First-principles data

Task: estimate the rev-vdW-DF2 result for HfTiSi2 in Amm2.
Answer: cell volume V 127.6 Å³ and number of formula units Z 2

Q: What does DFT-r2SCAN give for CsTa2WTeSe3S2 in Cm?
A: The cell volume is 564.8 Å³, the number of formula units Z is 2 and the volume per atom is 28.24 Å³.

Q: What does DFT-PBEsol give for Ba2Ir2CoRhB4 in C222, no. 21 (remark: doubtful: it relaxed to a cell whose proportions differ from the given one's by over 8%)?
A: The unit cell volume is 331.3 Å³ and the number of formula units Z is 2.

Task: estimate the DFT-HSE06 result for PdAuIn2 in P4/mmm, no. 123.
Answer: unit cell volume (4 atoms) 74.75 Å³

Q: What does DFT-PBE give for Ag6AsPO8 in P23, no. 195?
A: The unit cell volume (Z = 1) is 236.4 Å³ and the volume per atom is 14.77 Å³.

Task: estimate the DFT-r2SCAN result for Li3MgHf12N16 in C2/m, no. 12.
Answer: cell volume V 1426 Å³, number of formula units Z 4 and volume per atom 11.14 Å³

Task: estimate the DFT-r2SCAN result for La3Mg2Sb3O14 in R-3m, no. 166.
Answer: cell volume V (hexagonal axes) 863.9 Å³, number of formula units Z 3 and volume per atom 13.09 Å³

Q: What does r2SCAN+U give for lead hafnate (PbHfO3) in R-3c, no. 167?
A: The unit cell volume (hexagonal axes) is 417.6 Å³, the number of atoms in the cell is 30 and the volume per atom is 13.92 Å³.

Q: What does DFT-PBEsol give for Ba2SrWO6 in C2/m, no. 12?
A: The unit cell volume (20 atoms) is 310.5 Å³ and the volume per atom is 15.52 Å³.

Task: estimate the DFT-r2SCAN result for BaV2SnO6 in P4/mmm, no. 123.
Answer: volume of the unit cell (Z = 1) 118.3 Å³

Q: What does DFT-r2SCAN give for L21 MnFe2Ga (remark: not the ground state)?
A: The unit-cell volume is 198.5 Å³ and the number of formula units Z is 4.

Q: What does DFT-r2SCAN give for LiSc2NbC2 in P63/mmc, no. 194?
A: The unit cell volume is 195.1 Å³ and the number of atoms in the cell is 12.

Q: What does DFT-r2SCAN give for ZnHg3STe3 in Pmm2?
A: The unit cell volume is 247.8 Å³, the number of atoms in the cell is 8 and the volume per atom is 30.97 Å³.

Q: What does AM05 give for In3GaAs4 in P-4m2, no. 115?
A: The unit cell volume is 215.9 Å³ and the number of formula units Z is 1.

Q: What does DFT-r2SCAN give for K2LuInO4 in P2/m, no. 10?
A: The unit cell volume (Z = 1) is 119.0 Å³.

Task: estimate the GFN1-xTB (tight binding) result for In7P5Sb2 in R3m, no. 160.
Answer: volume of the conventional unit cell (hexagonal axes, 42 atoms) 1197 Å³ and volume per atom 28.50 Å³